Q: What does DFT-HSE06 give for a (1 1 0)-oriented surface of MgHg2CdS4 (I-42m) (terminated by MgCdS2 over Hg2S2, from the bulk band edges)?
A: The VBM depth below vacuum is 6.35 eV.

Q: What does DFT-r2SCAN give for Pt3Se2 (R32)?
A: The electric field gradient V_zz at Se is 3.67 ×10²¹ V/m² and the Se-site field-gradient asymmetry parameter is 0.00.

Task: estimate the DFT-r2SCAN result for YMg2Rh (Cmcm).
Answer: mean atomic volume 21.4 Å³ per atom

Task: estimate the DFT-r2SCAN result for CaZn2P2 (P-3m1).
Answer: √⟨u_c²⟩ of Ca at 298 K 0.092 Å, u_rms,⊥c(Ca, 298 K) 0.089 Å, √⟨u_c²⟩ of Zn at 298 K 0.102 Å, u_rms,⊥c(Zn, 298 K) 0.093 Å, √⟨u_c²⟩ of P at 298 K 0.084 Å and u_rms,⊥c(P, 298 K) 0.078 Å